Calculated properties

| Formula | Space group | Case | Functional | Remark | Result | observed |
|---|---|---|---|---|---|---|
| H4P2O7 | P1 | no spin | r2SCAN+rVV10 | - | density 1.83 g/cm³; cohesive energy 4.51 eV/atom | - |
| NZr3 | #182 | - | r2SCAN meta-GGA | - | net moment 0.00 μB per atom | - |
| CsF6Ni2 | #227 | - | GGA-PBEsol | - | width W of the frontier d bands 2.70 eV; strongest hopping in the frontier d bands 0.355 eV; spread of the frontier d orbitals' levels 1.25 eV | - |
| yttrium trihydride (YH3) | #223 | - | r2SCAN meta-GGA | - | density 4.35 g/cm³; cohesive energy 3.43 eV/atom | YH3 (hexagonal, P-3c1): density = 3.946 g/cm³ |
| InAlN2 | R3m | - | GGA-PBEsol | - | elastic constant C13 88.64 GPa; elastic constant C33 345.1 GPa; elastic constant C44 61.21 GPa; Poisson's ratio (Hill average) 0.299; Vickers hardness (empirical estimate) 11.33 GPa; longitudinal speed of sound in a polycrystal 6.921 km/s | - |
| cubic perovskite BeF3Rb | - | - | HSE06 hybrid DFT | - | energy of formation -2.79 eV per atom | - |
| In2PSb | P-4m2 | - | GGA-PBEsol | - | shear modulus (Hill average) 24.54 GPa; Young's modulus (Hill average) 63.75 GPa; elastic constant C11 91.10 GPa; elastic constant C12 25.77 GPa; elastic constant C13 41.42 GPa; elastic constant C33 75.73 GPa | - |
| Cu4Dy4K2S9 | #12 | - | r2SCAN meta-GGA | without LO-TO splitting | top optical phonon 335 cm⁻¹ | - |
| B2N2Zn | #164 | - | r2SCAN+rVV10, for the best-conducting or the mean polarisation | - | photon energy at which transitions between bands give an ε2 of 1 for the best-conducting or the mean polarisation 0.37 eV; energy of the lowest plasmon for the best-conducting or the mean polarisation 1.81 eV | - |
| fluorite-type cobalt disilicide | - | -3% uniaxial strain along [001], other dimensions held | r2SCAN meta-GGA | - | resistivity from phonons at 300 K (in the basal plane) 8.027 μΩ cm; resistivity from phonons at 300 K (along c) 8.569 μΩ cm; electron-phonon coupling constant λ 0.371; electrons' mean free path at 300 K 11.89 nm | unstrained CoSi2 (Fm-3m): resistivity = 15 μΩ cm (single crystal, 298 K, high residual resistivity from defects); unstrained CoSi2 (fluorite, Fm-3m): resistivity = 15 μΩ cm (298 K, approximate) |
| BInN2 | #115 | - | DFT-LDA | - | hole mass (harmonic mean over directions) 0.334 m_e; shear modulus (Hill average) 119.6 GPa; Young's modulus (Hill average) 306.2 GPa; elastic constant C11 419.2 GPa; elastic constant C12 78.43 GPa | - |
| NaNiO2 | P21/c | double counting: following, kelvin: 600 | PBEsol+DMFT at 600 K, paramagnetic | - | paramagnet's largest lasting local moment along one axis by DMFT 1.0 μB; largest instantaneous local moment along one axis by DMFT 1.38 μB | - |